DFT results

At the DFT (r2SCAN) level, Sc5Pt4Al in No. 123 shows a unscreened plasma energy of free electrons of 5.61 eV, a least unscreened plasma energy over polarisations of 4.40 eV, a lowest plasmon of 12.41 eV, a plasmonic quality −ε1/ε2 at 633 nm of 0.57, a sunlight absorbed by an opaque piece of 39 % and a daylight through a 10 nm film of 45 %. At the r²SCAN+rVV10 level, PdSn4Se3 in No. 6 shows a unscreened plasma energy of free electrons of 3.49 eV, a least unscreened plasma energy over polarisations of 0.76 eV, a lowest plasmon of 15.67 eV, a sunlight absorbed by an opaque piece of 47 %, a daylight through a 10 nm film of 18 % and a width of hyperbolic range of 0.33 eV. According to DFT (r2SCAN), Hf3Zr2 in Cmcm has a unscreened plasma energy of free electrons of 3.74 eV, a least unscreened plasma energy over polarisations of 3.30 eV, a lowest plasmon of 9.68 eV, a sunlight absorbed by an opaque piece of 40 %, a daylight through a 10 nm film of 16 % and a width of hyperbolic range of 0.00 eV. At the DFT (r2SCAN) level, Ca2Zn4InGa3 in No. 115 shows a unscreened plasma energy of free electrons of 6.05 eV, a least unscreened plasma energy over polarisations of 5.54 eV, a lowest plasmon of 12.71 eV, a sunlight absorbed by an opaque piece of 37 %, a daylight through a 10 nm film of 21 % and a width of hyperbolic range of 0.00 eV. According to DFT (r2SCAN), LaMgAl in No. 74 has a unscreened plasma energy of free electrons of 3.78 eV, a least unscreened plasma energy over polarisations of 2.98 eV, a lowest plasmon of 11.90 eV, a plasmonic quality −ε1/ε2 at 633 nm of 0.41, a sunlight absorbed by an opaque piece of 35 % and a daylight through a 10 nm film of 20 %. According to DFT (r2SCAN), LaRhAs in No. 194 has a unscreened plasma energy of free electrons of 4.11 eV, a least unscreened plasma energy over polarisations of 1.36 eV, a lowest plasmon of 7.04 eV, a sunlight absorbed by an opaque piece of 48 %, a daylight through a 10 nm film of 34 % and a width of hyperbolic range of 0.09 eV. According to DFT (r2SCAN), Ti5P3O in No. 193 has a unscreened plasma energy of free electrons of 2.75 eV, a least unscreened plasma energy over polarisations of 2.31 eV, a lowest plasmon of 19.25 eV, a plasmonic quality −ε1/ε2 at 633 nm of 0.41, a sunlight absorbed by an opaque piece of 40 % and a daylight through a 10 nm film of 28 %. At the DFT (r2SCAN) level, Sc5Ru4Pb in No. 123 shows a unscreened plasma energy of free electrons of 5.00 eV, a least unscreened plasma energy over polarisations of 2.59 eV, a lowest plasmon of 11.58 eV, a sunlight absorbed by an opaque piece of 41 %, a daylight through a 10 nm film of 28 % and a width of hyperbolic range of 0.00 eV. According to DFT (r2SCAN), YGe3 in No. 63 has a unscreened plasma energy of free electrons of 5.26 eV, a least unscreened plasma energy over polarisations of 2.76 eV, a lowest plasmon of 16.25 eV, a plasmonic quality −ε1/ε2 at 633 nm of 0.45 and a sunlight absorbed by an opaque piece of 35 %. According to DFT (r2SCAN), Ba6Ag5Bi in No. 71 has a unscreened plasma energy of free electrons of 2.51 eV, a least unscreened plasma energy over polarisations of 2.15 eV, a lowest plasmon of 8.77 eV, a sunlight absorbed by an opaque piece of 53 %, a daylight through a 10 nm film of 41 % and a width of hyperbolic range of 0.00 eV. According to DFT (r2SCAN), Cu3Ag in No. 2 has a unscreened plasma energy of free electrons of 8.69 eV, a least unscreened plasma energy over polarisations of 8.44 eV, a lowest plasmon of 8.92 eV, a plasmonic quality −ε1/ε2 at 633 nm of 1.7, a sunlight absorbed by an opaque piece of 18 % and a daylight through a 10 nm film of 44 %. At the DFT (r2SCAN) level, VCoPt2 in P4/mmm shows a unscreened plasma energy of free electrons of 4.60 eV, a least unscreened plasma energy over polarisations of 4.32 eV, a lowest plasmon of 22.26 eV, a plasmonic quality −ε1/ε2 at 633 nm of 0.04, a sunlight absorbed by an opaque piece of 37 % and a daylight through a 10 nm film of 10 %.